Calculated properties

β-Si3N4, Mg-for-Si substitution next to a Mg-for-Si substitution / hybrid DFT (HSE06) (remark: the host may rearrange around Mg_Si–Mg_Si(+1); a lower state of Mg_Si–Mg_Si(+1) may be missing) / binding energy (positive if they attract) (Mg_Si(0) + Mg_Si(0) + h⁺ → Mg_Si–Mg_Si(+1)): 1.88 eV
cubic Y2O3 [Ia-3], Y-site vacancy next to a Si-for-Y substitution / PBE0 / binding energy (positive if they attract) (Si_Y(+1) + v_Y(-3) → Si_Y–v_Y(-2)): 1.40 eV
zinc-blende GaAs [F-43m], O on As's site next to Te on As's site / hybrid DFT (HSE06) (remark: the host may rearrange around O_As–Te_As(0); the host may rearrange around O_As(-1)) / binding energy (positive if they attract) (Fermi level at the conduction band's bottom): 0.86 eV
baddeleyite (ZrO2), F at an interstitial site next to a Si-for-Zr substitution / hybrid DFT (HSE06) (remark: Si_Zr–F_i can rearrange into a lower defect; the host may rearrange around Si_Zr–F_i(+2); F_i(+1) can rearrange into a lower defect; F_i can rearrange into a lower defect) / binding energy (positive if they attract) (Si_Zr(+1) + F_i(+1) → Si_Zr–F_i(+2)): 0.41 eV
h-BN [P63/mmc], vacancy of B next to a vacancy of N / hybrid DFT (HSE06) (remark: v_B can rearrange into a lower defect) / binding energy (positive if they attract) (Fermi level at mid-gap): 5.41 eV / binding energy (positive if they attract) (between neutral defects): 6.43 eV
α-quartz GeO2 [P3121], Al on Ge's site next to N on O's site / hybrid DFT (HSE06) (remark: Al_Ge–N_O(+2) has rearranged away from the named sites; the host may rearrange around Al_Ge–N_O(+2); the host may rearrange around N_O(+2)) / binding energy (positive if they attract) (Al_Ge(0) + N_O(+2) → Al_Ge–N_O(+2)): 2.15 eV
monoclinic HfO2 [P21/c], Nb-for-Hf substitution next to a C-for-O substitution / hybrid DFT (HSE06) (remark: C_O–Nb_Hf(+5) may not be converged) / binding energy (positive if they attract) (C_O(+4) + Nb_Hf(+1) → C_O–Nb_Hf(+5)): -0.70 eV
rutile TiO2 [P42/mnm], H at an interstitial site next to an O-site vacancy / hybrid DFT (HSE06) (remark: sensitive to the host's soft mode; v_O–H_i(+3) may not be converged) / binding energy (positive if they attract) (v_O(+2) + H_i(+1) → v_O–H_i(+3)): -0.04 eV
zircon-type HfSiO4, Si-on-Hf antisite defect next to a B-for-Si substitution / PBE0 / binding energy (positive if they attract) (B_Si(0) + Si_Hf(0) → B_Si–Si_Hf(0)): 1.46 eV / binding energy (positive if they attract) (B_Si(-1) + Si_Hf(0) → B_Si–Si_Hf(-1)): 1.09 eV / binding energy (positive if they attract) (B_Si(-1) + Si_Hf(-1) → B_Si–Si_Hf(-2)): 0.46 eV / binding energy (positive if they attract) (B_Si(-1) + Si_Hf(-2) → B_Si–Si_Hf(-3)): -0.37 eV
alpha-Al2O3 [R-3c], Si on Al's site next to a vacancy of Al / PBE0 (remark: Si_Al–v_Al(+3) can rearrange into a lower defect; the host may rearrange around Si_Al–v_Al(+3); Si_Al–v_Al can rearrange into a lower defect; v_Al(+2) can rearrange into a lower defect; the host may rearrange around v_Al(+2); v_Al can rearrange into a lower defect) / binding energy (positive if they attract) (Si_Al(+1) + v_Al(+2) → Si_Al–v_Al(+3)): -0.42 eV
beta-Ga2O3 [C2/m], H at an interstitial site next to a Ca-for-Ga substitution / DFT (r2SCAN) / binding energy (positive if they attract) (Ca_Ga(0) + H_i(+1) → Ca_Ga–H_i(+1)): 0.53 eV / binding energy (positive if they attract) (Ca_Ga(-1) + H_i(+1) → Ca_Ga–H_i(0)): 0.81 eV
alpha-quartz SiO2, Zr-for-Si substitution next to a Mg-for-Si substitution / hybrid DFT (HSE06) (remark: Mg_Si–Zr_Si(0) has rearranged away from the named sites; the host may rearrange around Mg_Si–Zr_Si(0); the host may rearrange around Mg_Si(0)) / binding energy (positive if they attract) (between neutral defects): 2.06 eV
diamond (C), substitutional O impurity next to a substitutional O impurity / DFT (r2SCAN) / binding energy (positive if they attract) (O_C(+1) + O_C(+1) → O_C–O_C(+2)): 4.19 eV / binding energy (positive if they attract) (O_C(0) + O_C(+1) → O_C–O_C(+1)): 4.72 eV / binding energy (positive if they attract) (O_C(0) + O_C(0) → O_C–O_C(0)): 4.64 eV / binding energy (positive if they attract) (O_C(-1) + O_C(0) → O_C–O_C(-1)): 4.60 eV / binding energy (positive if they attract) (O_C(-1) + O_C(-1) → O_C–O_C(-2)): 3.73 eV
cubic ZnS, H at an interstitial site next to a Na-for-Zn substitution / hybrid DFT (HSE06) / binding energy (positive if they attract) (Na_Zn(-1) + H_i(+1) → Na_Zn–H_i(0)): 0.94 eV / binding energy (positive if they attract) (Na_Zn(-1) + H_i(-1) → Na_Zn–H_i(-2)): -0.29 eV
InGaZnO4 [P2/m], Zn-site vacancy next to a Ga-on-Zn antisite defect, ordered alloy structure / hybrid DFT (HSE06) (remark: the host may rearrange around Ga_Zn–v_Zn(+2); a lower state of Ga_Zn–v_Zn(+2) may be missing; the host may rearrange around v_Zn(+1); a lower state of v_Zn(+1) may be missing) / binding energy (positive if they attract) (Ga_Zn(+1) + v_Zn(+1) → Ga_Zn–v_Zn(+2)): 0.12 eV
4H-SiC [P63mc], B on C's site next to F on C's site / hybrid DFT (HSE06) / binding energy (positive if they attract) (B_C(-1) + F_C(+3) → B_C–F_C(+2)): 1.59 eV / binding energy (positive if they attract) (B_C(-1) + F_C(+1) → B_C–F_C(0)): 0.90 eV